DFT results

Within r2SCAN+rVV10, Ta(110) on NiSi(011) (MnP structure) (remark: this method failed its lab check) is found to have a work of separation of 3.97 J/m², a work of adhesion (at most twice the metal's surface energy) of 3.97 J/m² and a contact angle of 67 degrees.
Within r2SCAN+rVV10, ScTeCl [#59] is found to have a mean Bader basin volume (Sc) of 11.1 Å³, a mean Bader basin volume (Te) of 41.1 Å³ and a mean Bader basin volume (Cl) of 33.2 Å³.
YCrTeO6 [P-31c] (at 600 K) was studied in r2SCAN+U, where its lattice thermal conductivity equals 6.1 W/(m K), its isotopically pure lattice thermal conductivity equals 6.1 W/(m K), its lattice thermal conductivity in 100 nm grains equals 4.5 W/(m K), its lattice thermal diffusivity equals 2.0 mm²/s, its isochoric heat capacity equals 3.08 MJ/(m³ K) and its heat capacity weighted anharmonic linewidth percent of frequency equals 1.8.
Ba2ZnRhO6 [#225] was studied in r2SCAN meta-GGA, where its rms displacement along one axis at 298 K (Ba) equals 0.075 Å, its rms displacement along one axis at 298 K (Zn) equals 0.077 Å, its rms displacement along one axis at 298 K (Rh) equals 0.056 Å and its rms displacement along one axis at 298 K (O) equals 0.089 Å.